compound; symmetry; functional; result
CoCuP2Sr2; P-6m2, no. 187; MS0; "conventional cell volume 121.6 Å³; number of atoms in the cell 6"
F6MnPb; R-3, no. 148; HSEsol; "cell volume V (hexagonal axes) 382.4 Å³; number of formula units Z 3"
Na2Hg2CTe; P-6m2; DFT (LDA); "unit cell volume 136.2 Å³; number of atoms in the cell 6"
HI3O9Sr; P21/c, no. 14; LAK; "volume of the unit cell 860.7 Å³; number of formula units Z 4"
KS2Y; R-3m, no. 166; r2SCAN+rVV10; "conventional cell volume (hexagonal axes) 305.9 Å³; number of atoms in the cell 12; volume per atom 25.49 Å³"
B2 HfRu; -; DFT (r2SCAN); "unit cell volume 33.72 Å³; number of formula units Z 1"
Al2Au2InNiTi3; Amm2, no. 38; DFT-PBEsol; "unit cell volume (18 atoms) 287.4 Å³; volume per atom 15.97 Å³"
C2MgO6Sc6; Fm-3m, no. 225; DFT (r2SCAN); "unit cell volume (Z = 4) 705.0 Å³; volume per atom 11.75 Å³"
θ-TaN; P-6m2; MACE-MPA-0 (machine-learned potential); "volume of the unit cell 21.71 Å³; number of formula units Z 1"
C9H6CrO3; P21/m, no. 11; rVV10; "unit cell volume 408.7 Å³; number of formula units Z 2"
NiRhCu8; P2/m; DFT-PBEsol; cell volume V (10 atoms) 114.8 Å³
LiZnF3; Cmcm; PET-MAD-S 1.6 (machine-learned potential); "volume of the conventional unit cell 202.1 Å³; number of atoms in the cell 20; volume per atom 10.10 Å³"
As2La2O2TiZn; P-4m2, no. 115; SevenNet-l3i5 (machine-learned potential); cell volume V (8 atoms) 155.8 Å³
lakargiite (CaO3Zr); -; PET-OMAD-S (machine-learned potential); conventional cell volume (Z = 4) 253.9 Å³
AsCd2P3Sn2; C2, no. 5; r2SCAN+rVV10; "volume of the conventional unit cell (16 atoms) 413.6 Å³; volume per atom 25.85 Å³"
NaAlSnSe4; I-4; AM05; "volume of the unit cell (Z = 2) 417.9 Å³; volume per atom 29.85 Å³"
NTa2; P-3m1, no. 164; SevenNet-l3i5 (machine-learned potential); "unit cell volume 40.78 Å³; number of formula units Z 1"
Hf2Pd4ScSi4; Immm, no. 71; DFT (r2SCAN); "unit cell volume (Z = 2) 353.3 Å³; volume per atom 16.06 Å³"
K2H6GeO6; R-3; DFT (r2SCAN); unit cell volume (hexagonal axes, 45 atoms) 436.2 Å³
HfMnNiRh; F-43m, no. 216; DFT (r2SCAN); conventional cell volume (Z = 4) 240.2 Å³
Al2Li2Ni3O8; P1, no. 1; r2SCAN+U; "unit cell volume 267.0 Å³; number of atoms in the cell 30"
CaNpO2Br; P21/m; DFT (r2SCAN); "conventional cell volume (10 atoms) 215.6 Å³; volume per atom 21.56 Å³"
CaO4W; I41/a, no. 88; DFT-PBEsol; "unit cell volume 307.0 Å³; number of formula units Z 4; volume per atom 12.79 Å³"
W3S2; I4/mmm; rVV10; unit cell volume (Z = 2) 172.1 Å³